Simulation summary

| formula | space group | system | method | remark | result | measured |
|---|---|---|---|---|---|---|
| Au3BiSe4 | I-42m | - | PBEsol | - | ΘD (elastic) 115.0 K | - |
| AlTiV₂O₆ | R3, #146 | - | r2SCAN+U shifted to the HSE06 gap | - | theoretical optical absorption onset relative to Eg 0.03 eV; direct-transition absorption onset at α = 10 × 10⁴ cm⁻¹ 1.52 eV; absorption coefficient at 589 nm from direct transitions 38 per μm; ideal PCE at 0.5 μm absorber thickness (direct transitions only) 32.5 % | - |
| Th₆Cd₂₃ | Fm3̄m, #225 | - | r2SCAN | - | density ρ 9.59 g/cm3; energy relative to competing phases 18 meV per atom; cohesion energy 2.24 eV atom⁻¹; electronic DOS g(EF) 0.41 per eV per atom | - |
| Sc₂Pt₄InAl | P3̄m1, #164 | - | r2SCAN | - | occupation n_3d per Sc atom 1.7; occupied Sc 3d band center relative to the Fermi level -2.54 eV; occupation n_5d per Pt atom 9.0; occupied Pt 5d band center relative to the Fermi level -3.56 eV; occupation n_5s per In atom 1.2; occupied In 5s band center relative to the Fermi level -6.37 eV | - |
| GdAuSe2 | P-421m | - | r2SCAN | - | conduction-band effective mass parallel to the ab plane 0.23 m0; electron effective mass me* along the c direction 0.29 m0 | - |
| C₁₆H₁₇NO₃S | P1̄, #2 | - | r2SCAN+rVV10 | - | electron eff. mass (23° off the (100) normal) 8.5 m0; electron effective mass me* at 7° to [011] 15 m0; electron effective mass me* at 15° to [11̄1] 23 m0 | - |
| Ac₂PtSn₆ | Cmmm, #65 | elements: metals | r2SCAN | another defect is cheaper | lowest energy change on exchanging the positions of two dissimilar atoms 1.70 eV | - |
| (100)-oriented CdTe surface | Pbca, #61 | thickness t = 7.8 Å | r2SCAN+rVV10 | - | surface IP 5.7 eV | CdTe (phase not stated): surface ionisation energy 5.78 eV (p-type, quoted as hole affinity) |
| La₂Pd₄Ga₃Sn | P4̄m2, #115 | - | r2SCAN | - | Vzz(La) 3.46 ×10²¹ V/m²; quadrupole asymmetry parameter for lanthanum 0.02; absolute value of the nuclear quadrupole coupling constant of lanthanum 17.2 MHz; highest La NQR frequency 3.69 MHz; Vzz(Sn) -11.0 ×10²¹ V/m²; quadrupole asymmetry parameter for tin 0.00 | - |
| (001)-oriented Sr₃Ti₂O₅F₄ surface | I4/mmm, #139 | terminated by TiO₂ over SrO, from the bulk band edges | r2SCAN | - | surface EA 3.8 eV | - |
| Sc4FeAu3 | P4/mmm | - | r2SCAN | - | magnetisation μ0M 0.079 T; spin polarization P at the Fermi energy -24 % | - |
| Mg₂Nb₂O₇ | C2/m, #12 | - | r2SCAN | - | ratio of bulk to shear moduli (K/G) 3.97; longitudinal wave velocity 6.17 km/s; S-wave velocity VS 2.68 km/s; Debye sound velocity vD 3.02 km/s; T_Debye 378 K; minimum phonon thermal conductivity 1.1 W/m-K | - |
| LiH₃As₂O₇ | C2/m, #12 | - | r2SCAN | - | electron eff. mass (3° off the (100) normal) 0.54 m0; electron effective mass along the b axis 0.56 m0; me* at 3° from c 0.59 m0 | - |
| palmierite-type Ba₃V₂O₈ | - | Fe_V defect, at the defect's most favorable μ limit | r2SCAN with HSE06 band edges | further charges may be stable | formation energy in the +1 charge state with the Fermi level at the valence band maximum -1.78 eV; formation energy in the 0 charge state with the Fermi level at the valence band maximum 0.46 eV; formation energy in the -1 charge state with the Fermi level at the valence band maximum 3.36 eV; formation energy in the -2 charge state with the Fermi level at the valence band maximum 7.03 eV | - |
| C₉H₁₇NO₆ | P2₁, #4 | - | r2SCAN+rVV10 | without LO-TO splitting | highest-frequency Γ mode without LO–TO splitting 3601 cm⁻¹ | - |
| C₅H₉N₂NaO₆ | P1̄, #2 | - | r2SCAN+rVV10 | - | formation energy relative to the convex hull 273 meV per atom; cohesion energy 4.44 eV atom⁻¹; density ρ 1.67 g/cm3 | - |
| AlSb/In₀.₃₁₂₅Ga₀.₆₈₇₅As₀.₄₃₇₅Sb₀.₅₆₂₅ heterostructure, (001) orientation, at the in-plane lattice constant of InAs | - | - | HSE06+SOC | - | conduction band offset Ec(second layer) − Ec(first layer) -0.892 eV; valence band offset Ev(first layer) − Ev(second layer) -0.225 eV; theoretical bandgap of the first layer 1.419 eV; theoretical bandgap of the second layer 0.302 eV | - |
| HfO2 | Pca21 | (100) surface, ending in O over O and Hf | r2SCAN | - | outward displacement of the outermost O atoms relative to the slab centre -0.16 Å | - |
| Na2SO3 | P-3 | - | PBEsol | - | cell length a 5.466 Å; c lattice constant 6.109 Å | a = 5.44, c = 6.13 Å (G3_2) |
| RuOF | P2₁/c, #14 | - | r2SCAN | - | shortest Ru–O bond length 1.91 Å; shortest Ru–F bond length 2.11 Å | - |
| Bi4CdSe7 | P-3m1 | - | r2SCAN+rVV10 | - | Vzz(Cd) 1.07 ×10²¹ V/m²; quadrupole asymmetry parameter for cadmium 0.00 | - |
| Zr6AlGaP | P-6 | - | HSE06 | - | E_f -0.8 eV atom⁻¹ | - |
| orthorhombic VB(010)/1T-PdTe₂(0001) | - | - | r2SCAN+rVV10 | - | interfacial work of separation 2.93 J m-2; minimum distance across the interface d_min 2.62 Å; work function difference (film minus the substrate) -0.65 eV | - |
| Pd₅AuIn₆ | Cmmm, #65 | - | r2SCAN | - | maximum ρλ over the transport axes 11.9 ×10⁻¹⁶ Ω m² | - |